Calculated properties

- Zn2Sb2O7 in C2/c, #15, lattice parameters set to Zn2V2O7 values: DFT-PBEsol lowest ω_opt(Γ) (< 0 if imaginary) 38.28 1/cm
- SrMg2Ge2 in I4/mmm: DFT-r2SCAN real part of the dielectric constant at a wavelength of 633 nm 6.2, ε″(633 nm) 18
- PtRuNi2Si2 in P4mm, #99: rev-vdW-DF2 mean atomic volume 12.5 Å³ per atom
- Pd5Ag2Se in I4mm: DFT-r2SCAN ΔHf -0.09 eV per atom
- MnSn2O6 in P4_2/mnm, #136: r2SCAN+U magnitude of the Mn spin magnetic moment with spin-orbit coupling 2.66 μB, spin contribution to the total magnetic moment with SOC 3.00 μB per formula unit
- Ba6PdAg5 in Cmmm: DFT-r2SCAN Bader partial charge averaged over Ba sites 1.14 e, Bader partial charge averaged over Pd sites -1.43 e, Bader partial charge averaged over Ag sites -1.08 e
- La4SnAsTe2 in P2/m: DFT-HSE06 calculated energy band gap 0.00 eV
- MgAuO2 in Cmmm, #65, electrons: r2SCAN+SOC (remark: The undoped crystal's own electrons and holes change the coefficient by 10 μV/K or more up to 10²¹ per cm³ at 300 K, up to 10²¹ at 600 K and up to 10²¹ at 900 K, and the second set's often at heavier doping and lower temperature too. Those values, of which some even have their sign reversed, hang on the overlap, and on giving electrons and holes the same relaxation time. r2SCAN can close a real gap. HSE06 gives these bands a gap of 0.37 eV) S at carrier concentration 1e+18 cm⁻³ and T = 300 K -27 μV K⁻¹, S at carrier concentration 1e+19 cm⁻³ and T = 300 K -28 μV K⁻¹, S at carrier concentration 1e+20 cm⁻³ and T = 300 K -37 μV K⁻¹, S at carrier concentration 1e+21 cm⁻³ and T = 300 K -61 μV K⁻¹
- SrLaFeSnO6 in Pc, #7: r2SCAN+U shifted to the HSE06 gap direct absorption onset at α = 1 μm⁻¹ 3.90 eV, calculated absorption onset relative to the band gap 0.10 eV, direct absorption onset at α = 10 μm⁻¹ 4.48 eV, direct optical absorption coefficient α at λ = 589 nm 0.00 per μm, ideal solar cell efficiency η (thickness L = 0.5 μm, direct absorption) 0.1 %
- Mg2VO3 in Immm, #71: vdW-DF-C09 (remark: doubtful: it includes the strain energy of another functional's geometry) ΔHf -2.61 eV per atom
- LiGaSi2O6 in C2/c: DFT-r2SCAN r2SCAN band gap before spin-orbit correction 5.38 eV
- NdPt3B in P4mm, #99: r2SCAN+SOC (remark: The undoped crystal's own electrons and holes change the coefficient by 10 μV/K or more up to 10²¹ per cm³ at 300 K, up to 10²¹ at 600 K and up to 10²¹ at 900 K, and the second set's often at heavier doping and lower temperature too. Those values, of which some even have their sign reversed, hang on the overlap, and on giving electrons and holes the same relaxation time. r2SCAN can close a real gap. In the DFT code and without spin-orbit coupling, HSE06 gives these bands no gap) S (undoped, τ ∝ 1/DOS, 300 K) 3 μV K⁻¹, S (undoped, τ ∝ 1/DOS, 600 K) 8 μV K⁻¹, S (undoped, τ ∝ 1/DOS, 900 K) 10 μV K⁻¹
- Be2CuAlTe4 in I-42m, #121, under 4.5 GPa: HISS (remark: without LO-TO splitting) highest-frequency Γ mode without LO–TO splitting 522 1/cm
- aluminum niobate in C2/c, #15: PET-OMat-S (machine-learned potential) isotropic shear modulus μ (Hill approximation) 57.15 GPa, VRH-averaged elastic modulus E 157.0 GPa, Poisson's ratio νH in the Hill approximation 0.374, vL (polycrystal) 7.468 km/s, speed of sound (shear waves, polycrystal) 3.354 km/s, elastic Debye temperature θD 522.5 K
- potassium manganese fluoride, (100) film, ca. 9 Å thick, outermost fluorine exchanged for bromine: DFT (LDA) largest local spin magnetic moment μ_spin 4.576 μB
- V5P6 in Cmmm, #65: SOGGA calculated energy band gap 0.00 eV